amorphous Al51La33Ta16 oxide by r2SCAN+rVV10 (remark: a learned potential made the glass) -> density 5.36 g cm⁻³
half-Heusler HoPtSb by DFT-r2SCAN -> density 11.40 g cm⁻³, signed distance to the hull of all other phases (positive above) -194 meV atom⁻¹
perovskite GdO₃Ti by DFT-r2SCAN -> density 7.16 g cm⁻³, signed distance to the hull of all other phases (positive above) 1 meV atom⁻¹, atomization energy per atom 6.93 eV/atom
a-Si₀.₇₈Sr₀.₂₂O₁.₇₈ by a learned potential -> density 2.732 g cm⁻³, number density n 65.643 atoms/nm³, average cation coordination number 4.569
a-SiAlBaOxNy (Si:Al:Ba = 56:36:8, O:N = 93:7) by r2SCAN+rVV10 (remark: a learned potential made the glass) -> density 2.799 g cm⁻³, Young's modulus of elasticity 83.141 GPa, average cation coordination number 4.338, average nearest-neighbor bond length 1.854 angstrom, per-atom formation energy -2.924 eV/atom
Fe₄MnSb₄Ta₃ (space group #215) by DFT-r2SCAN -> density 10.48 g cm⁻³, signed distance to the hull of all other phases (positive above) 76 meV atom⁻¹, atomization energy per atom 4.77 eV/atom
Al₄Ga (space group #166) by DFT-r2SCAN -> density 3.63 g cm⁻³, signed distance to the hull of all other phases (positive above) 38 meV atom⁻¹, atomization energy per atom 3.40 eV/atom, density of states at the Fermi level 0.41 per eV per atom
Sb₃Te₂ (space group #166) by r2SCAN+rVV10 -> density 6.60 g cm⁻³, signed distance to the hull of all other phases (positive above) 36 meV atom⁻¹, atomization energy per atom 2.73 eV/atom, density of states at the Fermi level 0.541 per eV per atom
amorphous Si81Mg11Al8 oxide by r2SCAN+rVV10 (remark: a learned potential made the glass) -> density 2.347 g cm⁻³, Young's modulus of elasticity 78.376 GPa, average cation coordination number 4.076, average nearest-neighbor bond length 1.683 angstrom, per-atom formation energy -2.968 eV/atom
Hg₄Se₆Sn (space group #21) by r2SCAN+rVV10 -> density 7.25 g cm⁻³, signed distance to the hull of all other phases (positive above) 29 meV atom⁻¹, atomization energy per atom 2.31 eV/atom
perovskite O₃VY (space group #62) by r2SCAN+U+rVV10 -> density 5.57 g cm⁻³, signed distance to the hull of all other phases (positive above) -62 meV atom⁻¹
Ni₅VZn₂ (space group #139) by DFT-r2SCAN -> density 8.80 g cm⁻³, signed distance to the hull of all other phases (positive above) 4 meV atom⁻¹, atomization energy per atom 4.07 eV/atom, density of states at the Fermi level 0.50 per eV per atom
a-Ga₀.₁₃Ge₀.₀₇Sb₀.₅S₀.₃ by r2SCAN+rVV10 (remark: a learned potential made the glass; the alloy has partly unmixed) -> density 5.04 g cm⁻³
B₃O₅Rb (space group #19) by DFT-r2SCAN -> density 2.92 g cm⁻³, signed distance to the hull of all other phases (positive above) -2 meV atom⁻¹, atomization energy per atom 6.31 eV/atom
Cs₂I₆Si (space group #225) by r2SCAN+rVV10 -> density 4.78 g cm⁻³, signed distance to the hull of all other phases (positive above) 55 meV atom⁻¹, atomization energy per atom 2.64 eV/atom
Mn5Si3-type Zr5Si3 (space group P63/mcm) by DFT-r2SCAN -> density 5.82 g cm⁻³, signed distance to the hull of all other phases (positive above) 22 meV atom⁻¹, atomization energy per atom 6.17 eV/atom, density of states at the Fermi level 0.37 per eV per atom; vs observed: density = 5.9 g/cm³